* HfTiS4 in C2/m: r2SCAN + SOC (remark: The undoped crystal's own electrons and holes change the coefficient by 10 μV/K or more up to 10¹⁸ per cm³ at 600 K and up to 10¹⁹ at 900 K, and the second set's often at heavier doping and lower temperature too. Those values hang on the gap, and on giving electrons and holes the same relaxation time. r2SCAN usually makes a gap too narrow. HSE06 gives these bands a gap of 1.09 eV) thermopower S (undoped, best-conducting direction, 300 K) 818 μV K⁻¹, thermopower S (undoped, best-conducting direction, 600 K) -270 μV K⁻¹, thermopower S (undoped, best-conducting direction, 900 K) -141 μV K⁻¹, intrinsic Seebeck coefficient along the second most conductive axis at room temperature -626 μV K⁻¹, intrinsic Seebeck coefficient along the second most conductive axis at 600 K 497 μV K⁻¹, intrinsic Seebeck coefficient along the second most conductive axis at 900 K 372 μV K⁻¹
* lithium holmium germanide LiHoGe in P-62m: r2SCAN + SOC (remark: The undoped crystal's own electrons and holes change the coefficient by 10 μV/K or more up to 10²⁰ per cm³ at 300 K, up to 10²⁰ at 600 K and up to 10²¹ at 900 K, and the second set's often at heavier doping and lower temperature too. Those values, of which some even have their sign reversed, hang on the overlap, and on giving electrons and holes the same relaxation time. r2SCAN can close a real gap. In the DFT code and without spin-orbit coupling, HSE06 gives these bands no gap) undoped thermopower at room temperature with ∇T along a 8 μV K⁻¹, undoped thermopower at 600 K with ∇T along a 27 μV K⁻¹, undoped thermopower at 900 K with ∇T along a 42 μV K⁻¹, undoped c-axis Seebeck coefficient at room temperature -59 μV K⁻¹, undoped c-axis Seebeck coefficient at 600 K -59 μV K⁻¹, undoped c-axis Seebeck coefficient at 900 K -54 μV K⁻¹
* BiIn2S4 in Imma: r2SCAN + SOC (remark: The undoped crystal's own electrons and holes change the coefficient by 10 μV/K or more up to 10²¹ per cm³ at 300 K, up to 10²¹ at 600 K and up to 10²¹ at 900 K, and the second set's often at heavier doping and lower temperature too. Those values, of which some even have their sign reversed, hang on the overlap, and on giving electrons and holes the same relaxation time. r2SCAN can close a real gap. HSE06 gives these bands no gap) undoped thermopower at room temperature with ∇T along a 1 μV K⁻¹, undoped thermopower at 600 K with ∇T along a 0 μV K⁻¹, undoped thermopower at 900 K with ∇T along a -2 μV K⁻¹, undoped thermopower at room temperature with ∇T along b -7 μV K⁻¹, undoped thermopower at 600 K with ∇T along b -14 μV K⁻¹, undoped thermopower at 900 K with ∇T along b -19 μV K⁻¹
* CdAlAsSe in R3m: r2SCAN + SOC Seebeck coefficient α at 900 K without doping -610 μV K⁻¹
* barium antimonide BaSb in P-62m: HSE06 + SOC Seebeck coefficient α at room temperature without doping -483 μV K⁻¹, Seebeck coefficient α at 600 K without doping -323 μV K⁻¹, Seebeck coefficient α at 900 K without doping -285 μV K⁻¹
* AlGeTe3 in P-31m: r2SCAN + SOC (remark: The undoped crystal's own electrons and holes change the coefficient by 10 μV/K or more up to 10¹⁸ per cm³ at 900 K, and the second set's often at heavier doping and lower temperature too. Those values hang on the gap, and on giving electrons and holes the same relaxation time. r2SCAN usually makes a gap too narrow. HSE06 gives these bands a gap of 1.39 eV) undoped thermopower at 600 K with ∇T along a -2 μV K⁻¹, undoped thermopower at 900 K with ∇T along a -162 μV K⁻¹, undoped c-axis Seebeck coefficient at 600 K -511 μV K⁻¹, undoped c-axis Seebeck coefficient at 900 K -155 μV K⁻¹
* Zn2OSe in I-42d: r2SCAN + SOC (remark: The undoped crystal's own electrons and holes change the coefficient by 10 μV/K or more up to 10¹⁸ per cm³ at 900 K, and the second set's often at heavier doping and lower temperature too. Those values hang on the gap, and on giving electrons and holes the same relaxation time. r2SCAN usually makes a gap too narrow. HSE06 gives these bands a gap of 1.80 eV) Seebeck coefficient α at 900 K without doping -524 μV K⁻¹
* Hg3SeS2 in Cc: r2SCAN + SOC (remark: The undoped crystal's own electrons and holes change the coefficient by 10 μV/K or more up to 10¹⁹ per cm³ at 300 K, up to 10²⁰ at 600 K and up to 10²⁰ at 900 K, and the second set's often at heavier doping and lower temperature too. Those values, of which some even have their sign reversed, hang on the overlap, and on giving electrons and holes the same relaxation time. r2SCAN can close a real gap) thermopower S at room temperature (undoped, direction of third-highest electrical conductivity) -51 μV K⁻¹, thermopower S at 600 K (undoped, direction of third-highest electrical conductivity) -41 μV K⁻¹, thermopower S at 900 K (undoped, direction of third-highest electrical conductivity) -35 μV K⁻¹